Simulation summary

When NaCs2NF6 (space group #225) is calculated with SevenNet-0 (machine-learned potential), the cell volume is 652.6 Å³ and the number of formula units Z is 4. We ran PET-OMat-S (machine-learned potential) on Al4CuNi2 (space group #160) and found that its cell volume (hexagonal axes) is 284.7 Å³ and its number of atoms in the cell is 21. We ran HISS on IrTi5 (space group #65) and found that its cell volume is 192.2 Å³, its number of atoms in the cell is 12 and its volume per atom is 16.02 Å³. When GaAg2Ca (space group #166) is calculated with r²SCAN+D3(BJ), the cell volume (hexagonal axes, Z = 3) is 248.6 Å³. When MoNbZr2C4 (space group #160) is calculated with DFT (PBE), the cell volume (hexagonal axes, Z = 3) is 284.6 Å³ and the volume per atom is 11.86 Å³. When t-HfO2 is calculated with DFT (PBEsol), the cell volume (Z = 2) is 64.74 Å³. When YB6 (space group Pm-3m) is calculated with r²SCAN+rVV10, the cell volume is 68.18 Å³ and the number of formula units Z is 1. When RuCrLaP2 (space group #119) is calculated with r2SCAN meta-GGA, the cell volume is 177.5 Å³ and the number of atoms in the cell is 10. When PdNiV6 (space group #200) is calculated with DFT (PBEsol), the cell volume is 102.8 Å³, the number of formula units Z is 1 and the volume per atom is 12.85 Å³. When diamond cubic Si is calculated with DFT (PBE), the cell volume is 164.2 Å³ and the number of atoms in the cell is 8. When Cu3In2RhO6 (space group C2/m) is calculated with DFT-LDA, the cell volume is 299.9 Å³ and the number of formula units Z is 2. We ran r²SCAN+D4 on GaF (space group P4/nmm) and found that its cell volume is 61.64 Å³ and its number of atoms in the cell is 4. When TiZrSr2O6 (space group #99) is calculated with DFT (PBE), the cell volume (10 atoms) is 134.8 Å³. When WBi8Sb3S16Br4 (space group #2) is calculated with r²SCAN+rVV10, the cell volume (32 atoms) is 774.1 Å³. We ran DFT (PBEsol) on La6CSb2 (space group #225) and found that its cell volume is 991.0 Å³ and its number of atoms in the cell is 36. We ran SevenNet-l3i5 (machine-learned potential) on TiZr2Zn3 (space group P4/mmm) (remark: doubtful: it relaxed to a cell whose proportions differ from the given one's by over 8%) and found that its cell volume is 106.1 Å³, its number of atoms in the cell is 6 and its volume per atom is 17.68 Å³. We ran DFT (PBEsol) on SnThRb2S4 (space group #10) and found that its cell volume is 230.1 Å³ and its number of formula units Z is 1. When Al2Hf7C5 (space group #166) is calculated with r2SCAN meta-GGA, the cell volume (hexagonal axes) is 624.1 Å³, the number of formula units Z is 3 and the volume per atom is 14.86 Å³. When galena (PbS) (space group Fm-3m) is calculated with PET-MAD-S 1.6 (machine-learned potential), the cell volume is 214.2 Å³ and the number of atoms in the cell is 8. We ran MACE-MPA-0 (machine-learned potential) on LaYCu4Si4 (space group Cmmm) and found that its cell volume is 332.6 Å³ and its number of atoms in the cell is 20. We ran DFT (PBEsol) on TiW4Ta2 (space group #166) and found that its cell volume (hexagonal axes, 21 atoms) is 339.1 Å³. We ran DFT (PBEsol) on Al4Ni3 (space group #166) and found that its cell volume (hexagonal axes) is 300.1 Å³ and its number of formula units Z is 3. When AlAu2Zr (space group #225) is calculated with PET-MAD-S 1.6 (machine-learned potential), the cell volume (Z = 4) is 291.3 Å³. We ran DFT-LDA on MnS2 (space group #227) and found that its cell volume (Z = 16) is 789.3 Å³ and its volume per atom is 16.44 Å³. When Al6WTaTi4 (space group #12) is calculated with DFT (PBEsol), the cell volume is 375.7 Å³, the number of atoms in the cell is 24 and the volume per atom is 15.65 Å³. When TiCu2Au (space group #216) is calculated with rVV10, the cell volume is 239.6 Å³ and the number of atoms in the cell is 16. When Zr4Sn3HfC2 (space group #69) is calculated with mBEEF, the cell volume is 779.5 Å³ and the number of atoms in the cell is 40. When MoTi3N5 (space group #38) is calculated with r2SCAN meta-GGA, the cell volume is 1105 Å³, the number of formula units Z is 12 and the volume per atom is 10.23 Å³. When SrCuCoF6 (space group C2) is calculated with r²SCAN+U, the cell volume is 256.3 Å³, the number of formula units Z is 2 and the volume per atom is 14.24 Å³. We ran r2SCAN meta-GGA on Ga3Au2Y3 (space group #63) and found that its cell volume is 685.1 Å³ and its number of atoms in the cell is 32. We ran r²SCAN+rVV10 on Rb2Ce2VSe6 (space group C2/m) and found that its cell volume (22 atoms) is 688.2 Å³. When TiO2 (space group #137) is calculated with PET-MAD-S 1.6+D3(BJ) (machine-learned potential), the cell volume is 58.58 Å³, the number of atoms in the cell is 6 and the volume per atom is 9.763 Å³.